Calculated properties

titanium tantalum nitride (TiTaN2) [#156] / r²SCAN / volume of the conventional unit cell (Z = 1) 50.24 Å³ / volume per atom 12.56 Å³